At the PET-OMAD-S (machine-learned potential) level, AlAs4Ga2In (Pm) shows a volume of the conventional unit cell of 193.0 Å³, a number of formula units Z of 1 and a volume per atom of 24.13 Å³.
At the r2SCAN+rVV10 level, Ba3F11Ta (Cmcm) shows a unit cell volume of 863.4 Å³ and a number of atoms in the cell of 60.
At the r2SCAN+SOC level, GaInLaY (F-43m) shows a volume of the unit cell of 429.1 Å³, a number of atoms in the cell of 16 and a volume per atom of 26.82 Å³.
At the PET-OMat-S (machine-learned potential) level, Co6Cu3NbTa2 (Immm) shows a volume of the unit cell (Z = 2) of 300.3 Å³.